First-principles data

compound & space group & functional & result \\
\hline
Sn2CdPtBa & Imm2 & MACE-MPA-0 (machine-learned potential) & cell volume V (10 atoms) 276.3 Å³; volume per atom 27.63 Å³ \\
SbSe & R-3m & r2SCAN+D4 & cell volume V (hexagonal axes) 649.9 Å³; number of formula units Z 12 \\
Hf3RhN & Cmcm & DFT (r2SCAN) & cell volume V (20 atoms) 324.4 Å³ \\
Zr2CO & C2/c & DFT (r2SCAN) & cell volume V (32 atoms) 404.2 Å³ \\
NiKBr4 & P-1 & r2SCAN+U+rVV10 & cell volume V (Z = 2) 334.1 Å³; volume per atom 27.84 Å³ \\
Hg4SSe2Te & I-42m & DFT (r2SCAN) & cell volume V 965.0 Å³; number of atoms in the cell 32 \\
NaSn2(AsO4)3 & R-3c & DFT (r2SCAN) & cell volume V (hexagonal axes, 108 atoms) 1601 Å³ \\
PoTeO4 & P21/c & r2SCAN+rVV10 & cell volume V 357.8 Å³; number of formula units Z 4; volume per atom 14.91 Å³ \\
TiHf3S8 & P-4m2 & DFT (PBE) & cell volume V 239.2 Å³; number of formula units Z 1; volume per atom 19.93 Å³ \\
LaBaTeS & C2/m & vdW-DF3-opt2 & cell volume V (16 atoms) 518.0 Å³; volume per atom 32.37 Å³ \\
Zn2SeS & P-4m2 & PET-OMAD-S+D3(BJ) (machine-learned potential) & cell volume V 80.49 Å³; number of formula units Z 1 \\
TiLi2Ag2S4 & C2 & PET-OMat-S (machine-learned potential) & cell volume V (18 atoms) 387.4 Å³ \\
ZnMgO2 & Pna21 & DFT (r2SCAN) & cell volume V 189.0 Å³; number of formula units Z 4 \\
Ag2RbK3Sb2 & Pm & DFT (r2SCAN) & cell volume V 281.9 Å³; number of formula units Z 1; volume per atom 35.23 Å³ \\
Al6AgCo & R-3 & hybrid DFT (HSE06) & cell volume V (hexagonal axes) 442.1 Å³; number of formula units Z 3 \\
Sr3Fe2RuO9 & P-3m1 & DFT (r2SCAN) & cell volume V 177.2 Å³; number of atoms in the cell 15 \\